First-principles data

According to r2SCAN+rVV10, cubic VTl₃S₄ (space group I4̄3m, cubic) (remark: without LO-TO splitting) has a top zone-centre optical mode of 472 cm-1.
At the HSE06 hybrid DFT level, orthorhombic Al₄BaO₇(010) surface (space group Pmn2₁, orthorhombic) (terminated by 2 O over BaAl₂, from the bulk band edges) shows a surface electron affinity (EA) of 2.04 eV.
At the AM05+U level, tetragonal CrSrLi₂O₄ (space group I4̄2m, tetragonal) (remark: doubtful) shows a harmonic mean of the directional hole effective masses of 2.942 m0.
At the r2SCAN meta-GGA level, Dy5Ni2In4 (space group Pbam) shows an average volume per atom of 23.0 Å3/atom.
According to r2SCAN + spin-orbit coupling, free holes in orthorhombic Mo₂ZrO₈ (space group Pmn2₁, orthorhombic) has a thermoelectric power at 300 K and a carrier density of 1e+18 cm⁻³ of 708 μV/K, a thermoelectric power at 300 K and a carrier density of 1e+19 cm⁻³ of 510 μV/K, a thermoelectric power at 300 K and a carrier density of 1e+20 cm⁻³ of 313 μV/K and a thermoelectric power at 300 K and a carrier density of 1e+21 cm⁻³ of 133 μV/K.
According to r2SCAN+rVV10, rhombohedral Sn₂AgTeS₃(011̄5) surface (space group R3̄m, rhombohedral) (terminated by half a layer of Sn over 2 S, from the bulk band edges) has a surface IP of 5.41 eV.
At the HSE06 hybrid DFT level, tetragonal GaNi₇ (space group I4/mmm, tetragonal) (remark: doubtful) shows an average volume per atom of 11.1 Å3/atom.
According to GGA-PBEsol, monoclinic Pb₂Zn₂Ba₃Ge₂ (space group Cm, monoclinic) has an average volume per atom of 30.0 Å3/atom.
At the G0W0@r2SCAN level, NaNbSeS (space group P63mc) (start: r²SCAN) shows a lowest direct QP gap from one-shot GW starting from r2SCAN of 1.79 eV and a smallest vertical gap minus band gap by single-shot GW on r2SCAN orbitals of 0.66 eV.
According to r2SCAN meta-GGA, Ru-site Sb (Sb_Ru) in CsCl-type RuV (1 out of 16) has a unit-cell parameter a of 3.003 Å, a ⟨d⟩ from the doped site to its 8 NNs of 2.613 Å and a ΔV_atom/V_atom of 1.701 %.
According to r2SCAN meta-GGA, tetragonal RuMnO₄ (space group I4₁md, tetragonal) has an E_f of -1.60 eV/atom.
At the r2SCAN+rVV10 level, orthorhombic Sr₂BaTe₃ (space group Immm, orthorhombic) shows an electron effective mass of 0.37 m0.